DFT results

CsRb2Sb2Br9 (space group P-3m1, #164) by r2SCAN with spin–orbit coupling => spin-orbit-induced spin splitting in the valence band 0.00 meV, k-linear spin-splitting coefficient of the valence band 0.00 eV Å, spin splitting ΔCB 0.00 meV, coefficient α of the linear-in-k spin splitting in the conduction band 0.00 eV Å
cesium thallium aluminum fluoride (Cs2TlAlF6) (space group Fm-3m, #225) by r2SCAN with spin–orbit coupling => spin-orbit-induced spin splitting in the valence band 0.00 meV, k-linear spin-splitting coefficient of the valence band 0.00 eV Å, spin splitting ΔCB 0.00 meV, coefficient α of the linear-in-k spin splitting in the conduction band 0.00 eV Å
ordered K1.5Na0.5ZrO3 (space group C2/m, #12) by r2SCAN with spin–orbit coupling => spin-orbit-induced spin splitting in the valence band 0.00 meV, k-linear spin-splitting coefficient of the valence band 0.00 eV Å, spin splitting ΔCB 0.00 meV, coefficient α of the linear-in-k spin splitting in the conduction band 0.00 eV Å
BaGa2As2O7 (space group R32, #155) by r2SCAN with spin–orbit coupling => spin-orbit-induced spin splitting in the valence band 0.00 meV, spin splitting ΔCB 8 meV
CsCO3 (space group P21/c, #14) by r2SCAN with spin–orbit coupling => spin-orbit-induced spin splitting in the valence band 0.00 meV, k-linear spin-splitting coefficient of the valence band 0.00 eV Å, spin splitting ΔCB 0.00 meV, coefficient α of the linear-in-k spin splitting in the conduction band 0.00 eV Å
cerium palladium chloride (CePdCl6) (space group P-1, #2) by r2SCAN with spin–orbit coupling => spin-orbit-induced spin splitting in the valence band 0.00 meV, k-linear spin-splitting coefficient of the valence band 0.00 eV Å, spin splitting ΔCB 0.00 meV, coefficient α of the linear-in-k spin splitting in the conduction band 0.00 eV Å
C13H15NO4 (space group P-1, #2) by r2SCAN with spin–orbit coupling => spin-orbit-induced spin splitting in the valence band 0.00 meV, k-linear spin-splitting coefficient of the valence band 0.00 eV Å, spin splitting ΔCB 0.00 meV, coefficient α of the linear-in-k spin splitting in the conduction band 0.00 eV Å
Cs6Au2H3Cl (space group C2/m, #12) by r2SCAN with spin–orbit coupling => spin-orbit-induced spin splitting in the valence band 0.00 meV, k-linear spin-splitting coefficient of the valence band 0.00 eV Å, spin splitting ΔCB 0.00 meV, coefficient α of the linear-in-k spin splitting in the conduction band 0.00 eV Å
C10H8ClN3O4 (space group P-1, #2) by r2SCAN with spin–orbit coupling => spin-orbit-induced spin splitting in the valence band 0.00 meV, k-linear spin-splitting coefficient of the valence band 0.00 eV Å, spin splitting ΔCB 0.00 meV, coefficient α of the linear-in-k spin splitting in the conduction band 0.00 eV Å
CuScSb2S5 (space group Cmc21, #36) by r2SCAN with spin–orbit coupling => spin-orbit-induced spin splitting in the valence band 0.00 meV, k-linear spin-splitting coefficient of the valence band 0.11 eV Å, spin splitting ΔCB 0.00 meV, coefficient α of the linear-in-k spin splitting in the conduction band 0.23 eV Å
C2H6MgO6 (space group Pbca, #61) by r2SCAN with spin–orbit coupling => spin-orbit-induced spin splitting in the valence band 0.00 meV, k-linear spin-splitting coefficient of the valence band 0.00 eV Å, spin splitting ΔCB 0.00 meV, coefficient α of the linear-in-k spin splitting in the conduction band 0.00 eV Å
β-WCl6 by r2SCAN with spin–orbit coupling => spin-orbit-induced spin splitting in the valence band 0.00 meV, k-linear spin-splitting coefficient of the valence band 0.00 eV Å, spin splitting ΔCB 0.00 meV, coefficient α of the linear-in-k spin splitting in the conduction band 0.00 eV Å
strontium iridium phosphide (SrIr2P2) (space group P3221, #154) by r2SCAN with spin–orbit coupling => spin-orbit-induced spin splitting in the valence band 75 meV, spin splitting ΔCB 120 meV
CsNa2Sb (space group Pmmn) by r2SCAN with spin–orbit coupling => spin-orbit-induced spin splitting in the valence band 0.00 meV, k-linear spin-splitting coefficient of the valence band 0.00 eV Å, spin splitting ΔCB 0.00 meV, coefficient α of the linear-in-k spin splitting in the conduction band 0.00 eV Å
C6H6Br2 (space group P3221, #154) by r2SCAN with spin–orbit coupling => spin-orbit-induced spin splitting in the valence band 7 meV, k-linear spin-splitting coefficient of the valence band 0.12 eV Å, spin splitting ΔCB 2 meV
barium gallium bismuth oxide (Ba2GaBiO) (space group P21/m, #11) by r2SCAN with spin–orbit coupling => spin-orbit-induced spin splitting in the valence band 0.00 meV, k-linear spin-splitting coefficient of the valence band 0.00 eV Å, spin splitting ΔCB 0.00 meV, coefficient α of the linear-in-k spin splitting in the conduction band 0.00 eV Å